Simulation summary

formula & symmetry & method & unit-cell volume [Å³] & number of atoms in the cell & volume per atom [Å³] \\
\hline
In & No. 220 & PET-OMat-S (machine-learned potential) & 333.6 & 12 & 27.80 \\